Computed values

According to r2SCAN, In3 Ir1 La1 in I4mm (remark: doubtful: it relaxed to a cell whose proportions differ from the given one's by over 8%) has a unit cell volume (Z = 2) of 246.3 Å³ and a volume per atom of 24.63 Å³. At the r2SCAN level, Ir2 Zn1 Zr1 in P4/mmm shows a cell volume of 62.00 Å³, a number of atoms in the cell of 4 and a volume per atom of 15.50 Å³. According to r2SCAN, Cs1 F7 Sb2 in C2/c has a unit-cell volume (40 atoms) of 752.8 Å³. According to mBEEF, Ge4 Hf1 Lu1 in Pm has a conventional cell volume of 109.8 Å³ and a number of formula units Z of 1. At the r2SCAN level, O4 Rb2 Sr1 in Ibam shows a cell volume V (28 atoms) of 516.0 Å³. At the PET-OMat-S (machine-learned potential) level, B2 C2 Ga1 Mg1 in Pmm2 shows a volume of the unit cell (6 atoms) of 65.20 Å³. According to PBEsol, Cs2SBr3I3 in R3m has a volume of the conventional unit cell (hexagonal axes) of 982.7 Å³, a number of formula units Z of 3 and a volume per atom of 36.39 Å³. At the r2SCAN level, Be2 Ni3 Si2 in R-3m shows a conventional cell volume (hexagonal axes) of 219.2 Å³ and a number of atoms in the cell of 21. According to r2SCAN, Ge2 La1 Si2 in P-3m1 has a unit cell volume of 108.6 Å³ and a number of formula units Z of 1. According to r2SCAN, VMnGe in Pnma has a unit cell volume of 171.0 Å³ and a number of formula units Z of 4. At the r2SCAN level, scheelite-type zirconium orthosilicate shows a unit cell volume of 236.6 Å³, a number of atoms in the cell of 24 and a volume per atom of 9.860 Å³. At the PBEsol level, In1 Mg1 Pt2 in I4/mmm shows a volume of the unit cell (8 atoms) of 130.2 Å³. At the r2SCAN level, Ag1 In3 Ir2 in P4/mmm shows a unit cell volume (Z = 1) of 107.4 Å³. According to PBEsol, Cs2GeF4Br2 in I4/mmm has a unit cell volume (18 atoms) of 512.2 Å³. According to PBEsol, HfTaNb2C4 in P4/mmm has a conventional cell volume (Z = 1) of 90.04 Å³. According to PBEsol, CdZnTe2 in R3m has a unit cell volume (hexagonal axes) of 372.1 Å³ and a number of atoms in the cell of 12. According to r2SCAN, La1 Te3 Zr1 in C2/m has a volume of the conventional unit cell (Z = 4) of 633.3 Å³. At the optPBE-vdW level, TaWRu4Pt2 in I4/mmm shows a cell volume V of 239.6 Å³ and a number of formula units Z of 2. According to MACE-MPA-0 (machine-learned potential), Co1 Ni1 Si4 in Pmmn has a conventional cell volume of 157.8 Å³, a number of atoms in the cell of 12 and a volume per atom of 13.15 Å³. According to PBEsol, Al6 Sc1 Y1 in P4/mmm has a cell volume V (8 atoms) of 142.7 Å³ and a volume per atom of 17.84 Å³. At the PBEsol level, cubic SrTaO3 shows a volume of the unit cell of 65.10 Å³, a number of formula units Z of 1 and a volume per atom of 13.02 Å³. According to r²SCAN+rVV10, C16 Hf16 Sb8 Ta4 Tl1 in P-3m1 has a unit cell volume of 768.1 Å³ and a number of atoms in the cell of 45. At the PBE level, Ni3 Sn2 Ti2 in R3m shows a volume of the conventional unit cell (hexagonal axes, 21 atoms) of 331.0 Å³. At the PBEsol level, La6RuTe5 in C2/m shows a volume of the conventional unit cell of 762.5 Å³ and a number of formula units Z of 2. According to r²SCAN+rVV10, Cu2 Hg1 S3 Se1 Sn1 in Cm has a unit cell volume of 348.8 Å³ and a number of formula units Z of 2. According to PBEsol, FeCo2Pt in Pmm2 has a volume of the conventional unit cell (Z = 1) of 47.74 Å³. According to PET-OMat-S (machine-learned potential), Cu2 Mg1 O4 in I4_1/amd has a cell volume V of 332.9 Å³ and a number of formula units Z of 4. According to PBEsol, Be1 Hg4 Te5 in I-4 has a unit cell volume (20 atoms) of 630.6 Å³. At the PBEsol level, zinc-blende manganese arsenide shows a unit cell volume (8 atoms) of 167.1 Å³. According to r²SCAN+D3(BJ)-ATM, ordered SiS0.5Se1.5 in C2 has a volume of the conventional unit cell (12 atoms) of 296.7 Å³. At the r2SCAN level, Cu1 Fe2 Zr1 in R3m shows a cell volume V (hexagonal axes, Z = 9) of 514.4 Å³. According to PBEsol, Ag1 In2 in P6_3/mmc has a volume of the unit cell of 131.0 Å³ and a number of formula units Z of 2.